{"compound": "Ba3Al2Ge2", "space_group": "No. 71", "method": "r2SCAN", "unit cell volume [Å³]": 449.5, "number of atoms in the cell": 14}
{"compound": "Cu15Zr16N16S16", "space_group": "No. 160", "method": "r2SCAN", "cell volume V (hexagonal axes) [Å³]": 2727, "number of atoms in the cell": 189}
{"compound": "GaP", "space_group": "No. 166", "method": "PBEsol", "unit-cell volume (hexagonal axes) [Å³]": 241.9, "number of formula units Z": 6}
{"compound": "Ni4CdP3", "space_group": "Imm2", "method": "r2SCAN", "unit cell volume [Å³]": 206.4, "number of formula units Z": 2}
{"compound": "Na3LiSr2O4", "space_group": "No. 8", "method": "MACE-MPA-0+D3(BJ) (machine-learned potential)", "volume of the conventional unit cell [Å³]": 291.1, "number of atoms in the cell": 20}
{"compound": "Zr2Ni4GaSb", "space_group": "C2/m", "method": "r2SCAN", "volume of the unit cell [Å³]": 242.0, "number of atoms in the cell": 16}
{"compound": "Ir", "space_group": "No. 63", "method": "PBEsol", "unit cell volume [Å³]": 56.45, "number of atoms in the cell": 4}
{"compound": "La4SbTe7", "space_group": "P-4m2", "method": "r2SCAN+rVV10", "volume of the conventional unit cell (Z = 1) [Å³]": 379.3, "volume per atom [Å³]": 31.61}
{"compound": "kesterite Cu2ZnSiS4", "method": "MACE-MPA-0 (machine-learned potential)", "unit cell volume (16 atoms) [Å³]": 295.1, "volume per atom [Å³]": 18.44}
{"compound": "BiMg2MnO6", "space_group": "No. 63", "method": "r2SCAN+U", "unit cell volume (40 atoms) [Å³]": 522.0}
{"compound": "CePdCdIn", "space_group": "No. 216", "method": "PBE", "volume of the unit cell (16 atoms) [Å³]": 360.5, "volume per atom [Å³]": 22.53}
{"compound": "Sr2ZrTiO6", "space_group": "No. 87", "method": "rigid-ion Morse (force field)", "unit-cell volume (20 atoms) [Å³]": 262.0}
{"compound": "MgGePN", "space_group": "No. 24", "method": "r2SCAN", "unit-cell volume (16 atoms) [Å³]": 257.6, "volume per atom [Å³]": 16.10}
{"compound": "Ti6Sn2Pt", "space_group": "No. 189", "method": "r2SCAN", "unit cell volume (9 atoms) [Å³]": 163.1, "volume per atom [Å³]": 18.12}
{"compound": "R-Nb2O5", "space_group": "No. 12", "method": "HSE06", "unit cell volume [Å³]": 194.6, "number of formula units Z": 2}
{"compound": "Hf3S4Se2", "space_group": "No. 8", "method": "r2SCAN+rVV10", "unit cell volume (Z = 2) [Å³]": 420.6}
{"compound": "ordered Hf0.5Zr0.5Ir2", "space_group": "No. 216", "method": "HSE06", "volume of the conventional unit cell [Å³]": 396.6, "number of atoms in the cell": 24, "volume per atom [Å³]": 16.52}
{"compound": "Ta2VCN2", "space_group": "Pm", "method": "HSE03+SOC", "volume of the conventional unit cell (6 atoms) [Å³]": 64.39}
{"compound": "A15 Mo3Pt", "space_group": "No. 223", "method": "r2SCAN", "unit cell volume [Å³]": 123.8, "number of atoms in the cell": 8}
{"compound": "Ti4Nb7Mo", "space_group": "No. 139", "method": "HSE06", "unit cell volume [Å³]": 415.2, "number of formula units Z": 2}
{"compound": "Ru2Rh", "space_group": "No. 139", "method": "HSE06", "volume of the unit cell [Å³]": 79.87, "number of formula units Z": 2}
{"compound": "Fe3Co2Si3", "space_group": "No. 65", "method": "PBEsol", "volume of the unit cell [Å³]": 167.8, "number of formula units Z": 2}
{"compound": "TlAg2GaSe4", "space_group": "No. 82", "method": "HSE06+D3", "conventional cell volume (16 atoms) [Å³]": 414.1, "volume per atom [Å³]": 25.88}
{"compound": "ZnAs2", "space_group": "No. 33", "method": "r2SCAN", "unit cell volume [Å³]": 279.8, "number of formula units Z": 4, "volume per atom [Å³]": 23.32}
{"compound": "KAgSrNb6Cl18", "space_group": "R3", "method": "HSE06", "unit cell volume (hexagonal axes, Z = 3) [Å³]": 1993}
{"compound": "HfTi2VO8", "space_group": "No. 47", "method": "PBE", "unit cell volume (Z = 1) [Å³]": 132.7}
{"compound": "PbGe3Te4", "space_group": "No. 8", "method": "PBEsol", "unit cell volume (16 atoms) [Å³]": 443.1}
{"compound": "KMn2(PO4)3", "space_group": "No. 167", "method": "r2SCAN+U", "conventional cell volume (hexagonal axes) [Å³]": 1313, "number of atoms in the cell": 108}
{"compound": "Ge", "method": "revPBE+D3", "unit cell volume [Å³]": 183.2, "number of atoms in the cell": 8}
{"compound": "PbPd(BO3)2", "space_group": "R-3", "method": "r2SCAN", "unit cell volume (hexagonal axes) [Å³]": 347.1, "number of formula units Z": 3}
{"compound": "GaSb", "space_group": "No. 36", "method": "optPBE-vdW", "cell volume [Å³]": 242.9, "number of atoms in the cell": 8}
{"compound": "SrAu2In2", "space_group": "No. 129", "method": "r2SCAN", "unit cell volume (10 atoms) [Å³]": 250.2, "volume per atom [Å³]": 25.02}